Simulation summary

r²SCAN predicts that YSc2Ga2 (P4/mbm) has a C_abs/V of a small sphere in water (400–700 nm) of 20 μm²/μm³ and a C_abs/V of a small sphere in water (700–1350 nm) of 5.3 μm²/μm³.
r²SCAN gives VMnGa (P63/mmc) a C_abs/V of a small sphere in water (400–700 nm) of 13 μm²/μm³ and a C_abs/V of a small sphere in water (700–1350 nm) of 4.7 μm²/μm³.
r²SCAN predicts that rhodium selenide (Rh3Se8) (R-3) has a C_abs/V of a small sphere in water (400–700 nm) of 9.3 μm²/μm³ and a C_abs/V of a small sphere in water (700–1350 nm) of 2.6 μm²/μm³.
r²SCAN predicts that the La-Cu-Ga compound La3Cu4Ga4 (Immm) has a C_abs/V of a small sphere in water (400–700 nm) of 25 μm²/μm³ and a C_abs/V of a small sphere in water (700–1350 nm) of 5.5 μm²/μm³.
r²SCAN gives ordered CaAuAs0.5P0.5 (P-6m2) a C_abs/V of a small sphere in water (400–700 nm) of 12 μm²/μm³ and a C_abs/V of a small sphere in water (700–1350 nm) of 2.8 μm²/μm³.
r²SCAN predicts that the Sr-Rh compound SrRh2 (P63/mmc) has a C_abs/V of a small sphere in water (400–700 nm) of 17 μm²/μm³ and a C_abs/V of a small sphere in water (700–1350 nm) of 4.7 μm²/μm³.
r²SCAN predicts that calcium silicide (Ca5Si3) (I4/mcm) has a C_abs/V of a small sphere in water (400–700 nm) of 13 μm²/μm³ and a C_abs/V of a small sphere in water (700–1350 nm) of 2.9 μm²/μm³.
r²SCAN predicts that aluminum zirconium nitride (AlZr6N4) (Cmcm) has a C_abs/V of a small sphere in water (400–700 nm) of 19 μm²/μm³ and a C_abs/V of a small sphere in water (700–1350 nm) of 5.3 μm²/μm³.
r²SCAN gives the Sc-Ti-Co-Ir compound ScTiCoIr (F-43m) a C_abs/V of a small sphere in water (400–700 nm) of 10 μm²/μm³ and a C_abs/V of a small sphere in water (700–1350 nm) of 4.7 μm²/μm³.
r²SCAN gives IrPtZn2 (P4/mmm) a C_abs/V of a small sphere in water (400–700 nm) of 17 μm²/μm³ and a C_abs/V of a small sphere in water (700–1350 nm) of 5.9 μm²/μm³.
r²SCAN gives the Sr-Ag-In compound SrAg4In6 (P-6m2) a C_abs/V of a small sphere in water (400–700 nm) of 11 μm²/μm³ and a C_abs/V of a small sphere in water (700–1350 nm) of 2.6 μm²/μm³.
r²SCAN predicts that the Ca-La-Mg-Sn compound CaLaMg2Sn2 (P-3m1) has a C_abs/V of a small sphere in water (400–700 nm) of 14 μm²/μm³ and a C_abs/V of a small sphere in water (700–1350 nm) of 5.8 μm²/μm³.